Simulation summary

[r2SCAN+rVV10 with HSE06 band edges] triclinic InSe3 (P1, triclinic), selenium vacancy defect (v_Se), Wyck. 1a, frac. coords. 0.98 0.73 0.35 (remark: further charges may be stable): trap level E_t − E_v (2+/1+) = 0.09 eV, trap depth E_c − E_t (2+/1+) = 1.31 eV, trap level E_t − E_v (1+/0) = 0.27 eV, trap depth E_c − E_t (1+/0) = 1.14 eV
[r2SCAN + spin-orbit coupling] Li2NbO3 (C2/m) (remark: The undoped crystal's own electrons and holes change the coefficient by 10 μV/K or more up to 10¹⁸ per cm³ at 600 K and up to 10¹⁹ at 900 K, and the second set's often at heavier doping and lower temperature too. Those values hang on the gap, and on giving electrons and holes the same relaxation time. r2SCAN usually makes a gap too narrow. HSE06 gives these bands a gap of 1.64 eV): electrical conductivity per relaxation time σ/τ of the undoped material at 600 K = 0.0053 ×10¹⁸ per Ω m s, electrical conductivity per relaxation time σ/τ of the undoped material at 900 K = 0.11 ×10¹⁸ per Ω m s
[r2SCAN with HSE06 band edges] YNi deposited on 4H-SiC(0001) (remark: this method failed its lab check): barrier height Φ_Bn = 1.09 eV, barrier height Φ_Bp = 2.05 eV
[r2SCAN+rVV10] rhombohedral Rb2IBr (R-3m, rhombohedral): electron DOS effective mass = 0.36 m₀, effective density of states in the conduction band at 300 K = 5.5e+18 per cm³, ΔE to next CB = 1.84 eV, m_h* = 3.6 m₀, valence-band density-of-states effective mass = 5.7 m₀, effective DOS N_v (T = 300 K) = 3.4e+20 per cm³
[r²SCAN] Ca3Al3SbSi2O14 (P321): volume per atom = 11.9 A^3/atom
[MACE-MPA-0 (machine-learned potential)] tetragonal Zn2AuCu (P4/mmm, tetragonal): lowest zone-centre optic mode frequency (negative when imaginary) = 81.31 cm-1
[r²SCAN] hexagonal vanadium monosulfide (P6_3/mmc, hexagonal): elastic shear modulus = 66 GPa, E = 162 GPa
[r2SCAN+rVV10] rhombohedral Rb4La3CeS8 (R-3m, rhombohedral): mean net atomic charge of Rb from Bader analysis = 0.80 e, mean net atomic charge of La from Bader analysis = 1.92 e, mean net atomic charge of Ce from Bader analysis = 1.89 e, mean net atomic charge of S from Bader analysis = -1.36 e
[r2SCAN+U] monoclinic LiAc3V2O9 (C2, monoclinic): electric field gradient V_zz at Li = -0.042 ×10²¹ V/m², asymmetry parameter of the electric field gradient at Li = 0.83, magnitude of e²qQ/h at the Li site = 0.041 MHz, highest Li NQR frequency = 0.023 MHz, electric field gradient V_zz at V = 4.90 ×10²¹ V/m², asymmetry parameter of the electric field gradient at V = 0.32
[r2SCAN+U] SrCo2(AsO4)2 (P-1), at 300 K: κ_ph ∥ a = 1.6 W/m·K, lattice contribution to the b-axis thermal conductivity = 1.3 W/m·K, κ_lat (c axis) = 1.4 W/m·K
[r2SCAN+rVV10] amorphous As20Sb20Se60 (remark: a learned potential made the glass): harmonic c_V at 500 K = 0.283 kJ/(kg K), harmonic c_V at 600 K = 0.285 kJ/(kg K)
[r2SCAN+rVV10] BaInP (Pnma), at 300 K: median heat-carrier MFP = 55 nm, v_median of heat-carrying phonons = 2.1 km/s, median relaxation time of heat-carrying phonons = 24 ps
[r2SCAN with HSE06 band edges] triclinic GaPSeS3 (P1, triclinic), sulfur vacancy defect (v_S), Wyckoff position 1a at (0.36, 0.86, 0.26), chemical potentials most favourable to the defect (remark: further charges may be stable): defect formation energy of the +2 charge state for E_F at the valence band edge = 0.14 eV, defect formation energy of the +1 charge state for E_F at the valence band edge = 0.77 eV, defect formation energy of the 0 charge state for E_F at the valence band edge = 1.34 eV, defect formation energy of the -1 charge state for E_F at the valence band edge = 3.54 eV, defect formation energy of the -2 charge state for E_F at the valence band edge = 6.04 eV
[r2SCAN+rVV10] tetragonal CsSn2Br5 (I4/mcm, tetragonal): ab-plane effective electron mass = 0.29 m₀
[r²SCAN] monoclinic GdY15O24(110) surface (C2, monoclinic), YO2 termination above O, from the bulk band edges: CBM depth below vacuum = 0.65 eV
[r²SCAN] tetragonal BaCu6As2(100) surface (P4/mmm, tetragonal), Cu3As2 termination above BaCu3: work function = 5.26 eV
[r2SCAN+U] monoclinic Ba2LaWO6 (P2_1/c, monoclinic): shortest W–O bond length = 1.93 angstrom, shortest La–O bond length = 2.35 angstrom, shortest Ba–O bond length = 2.73 angstrom
[r²SCAN] HoAu2Si2 (I4/mmm): average Bader volume of Ho = 16.6 Å^3, average Bader volume of Au = 21.6 Å^3, average Bader volume of Si = 15.6 Å^3
[r²SCAN] La2ThPaN4 (P2/m): volume per atom = 17.3 A^3/atom
[HSE] orthorhombic CeCmZr2O7 (Imma, orthorhombic): largest absolute value of the integrated magnetization in a Cm atomic sphere = 6.40 μB, largest sphere-integrated Ce moment magnitude = 0.93 μB
[r²SCAN] monoclinic Sr3Ag3Sn (C2/m, monoclinic): calculated E_g (with SOC) = 0.00 eV
[r²SCAN] orthorhombic TaSi (Pnma, orthorhombic): rms Fermi velocity = 5.69 10⁵ m/s, plasma frequency for light polarized along a = 4.48 eV, ω_p,b = 6.20 eV, Drude plasma frequency for E ∥ c = 4.40 eV
[r²SCAN] monoclinic hafnium oxide, calcium–niobium complex (Ca_Hf–Nb_Hf) (remark: the host may rearrange around Ca_Hf–Nb_Hf(+1)): trap level E_t − E_v (1+/1-) = 0.15 eV
[r²SCAN] rhombohedral Hf2V3Ru (R-3m, rhombohedral): σ_abs/V for a small spherical nanoparticle in water at λ = 400–700 nm = 11 μm²/μm³, σ_abs/V for a small spherical nanoparticle in water at λ = 700–1350 nm = 2.9 μm²/μm³
[PET-OMat-S (machine-learned potential)] stannite copper cadmium germanium selenide (I-42m, tetragonal), (001) biaxial strain, ε = -1%: volume per atom = 23.7 A^3/atom
[r2SCAN+rVV10] rhombohedral Na2SnGeI3Br3(01-15) surface (R3, rhombohedral): surface energy γ = 0.23 J/m2
[RPA+ on HSE06's orbitals] zinc-blende cadmium telluride, gold interstitial migration, charge state +1 (remark: this method missed its lab check): 3D migration barrier = 0.48 eV
[r²SCAN] orthorhombic Y2Co2Zn (Immm, orthorhombic): electric field gradient V_zz at Zn = -6.55 ×10²¹ V/m², asymmetry parameter of the electric field gradient at Zn = 0.68, magnitude of e²qQ/h at the Zn site = 19.3 MHz, highest Zn NQR frequency = 5.39 MHz
[r²SCAN] monoclinic NaPb2IO6 (P2_1/c, monoclinic): stiffness coefficient c46 = -3.5 GPa
[r2SCAN+rVV10] hexagonal tungsten sulfoselenide (P-6m2, hexagonal): m_h (∥ ab) = 0.69 m₀, hole effective mass along [001] = 0.88 m₀
[r2SCAN+rVV10] ZnGa2S4(100) (I-4)/WO3(001) (P4/nmm): interfacial work of separation = 0.138 J/m2, shortest film–substrate distance = 1.60 angstrom, dipole-induced potential shift at the interface = -1.44 eV
[r²SCAN] RbZnSn3 (Cmcm), (011) surface: surface energy γ = 0.38 J/m2